DFT results

Q: What does r2SCAN+rVV10 give for La6P3Se2S (C2/m)?
A: The imaginary dielectric function ε_2 (interband only) at 0.5 eV is 7.6, the imaginary dielectric function ε_2 (interband only) at 0.75 eV is 3.0, the imaginary dielectric function ε_2 (interband only) at 1 eV is 1.3, the imaginary dielectric function ε_2 (interband only) at 1.25 eV is 0.59, the imaginary dielectric function ε_2 (interband only) at 1.5 eV is 0.38 and the imaginary dielectric function ε_2 (interband only) at 2 eV is 0.70.

Q: What does r2SCAN + SOC give for Cu2HgGeSeS3 (No. 8) (remark: The undoped crystal's own electrons and holes change the coefficient by 10 μV/K or more up to 10¹⁸ per cm³ at 300 K, up to 10¹⁹ at 600 K and up to 10²⁰ at 900 K, and the second set's often at heavier doping and lower temperature too. Those values, of which some even have their sign reversed, hang on the gap, and on giving electrons and holes the same relaxation time. r2SCAN usually makes a gap too narrow. HSE06 gives these bands a gap of 0.95 eV)?
A: The undoped electrical conductivity over relaxation time along the best-conducting direction at 300 K is 0.027 ×10¹⁸ per Ω m s, the undoped electrical conductivity over relaxation time along the best-conducting direction at 600 K is 0.54 ×10¹⁸ per Ω m s, the undoped electrical conductivity over relaxation time along the best-conducting direction at 900 K is 1.7 ×10¹⁸ per Ω m s, the second-largest eigenvalue of the σ/τ tensor at zero doping and 300 K is 0.021 ×10¹⁸ per Ω m s, the second-largest eigenvalue of the σ/τ tensor at zero doping and 600 K is 0.46 ×10¹⁸ per Ω m s and the second-largest eigenvalue of the σ/τ tensor at zero doping and 900 K is 1.6 ×10¹⁸ per Ω m s.

Q: What does r2SCAN give for the La2C(0001) surface (No. 166)?
A: The surface energy is 0.48 J m⁻².

Task: estimate the r2SCAN + SOC result for Ba2InSbS5 (No. 36).
Answer: intrinsic Seebeck coefficient along the a axis at 900 K -434 uV/K, S_b (undoped, 900 K) 65 uV/K and intrinsic c-axis thermopower at 900 K 666 uV/K

Q: What does HISS give for a neutral Y vacancy (14-fold site) in Y3Ru2Ni (P4/mmm) (24-atom cell)?
A: The electronic DOS in a window of about ±0.4 eV centered on the Fermi energy is 0.464 states/eV per atom.

Task: estimate the r2SCAN+rVV10 result for LaFeP (No. 129).
Answer: small-sphere absorption in water over the 400–700 nm range 19 μm²/μm³ and small-sphere absorption in water over the 700–1350 nm range 4.0 μm²/μm³

Q: What does r2SCAN give for the (11-20) surface of Y2Fe17C3 (R-3m) (ending in 2 Fe over Fe)?
A: The vacuum work function is 4.15 eV.

Task: estimate the r2SCAN result for DyFe5B2 (Immm).
Answer: elastic shear modulus 103 GPa and Young's modulus 258 GPa

Q: What does r2SCAN give for Ti2PdAl (No. 123)?
A: The logarithmic volume derivative of the magnetic moment is 0.81 and the bulk modulus of elasticity is 138 GPa.

Task: estimate the r2SCAN+U+rVV10 result for Mn3In2F8 (No. 12) (remark: without LO-TO splitting).
Answer: highest-frequency Γ mode without LO–TO splitting 398 1/cm

Q: What does r2SCAN give for Y2AlF9 (P-3m1)?
A: The effective mass of conduction electrons within the a–b plane is 0.65 m₀ and the electron effective mass along [001] is 0.67 m₀.

Q: What does HSE06 give for indium niobate (No. 216) (keeping the YNbO4 lattice)?
A: The computed lowest direct band-gap energy E_dir is 5.558 eV.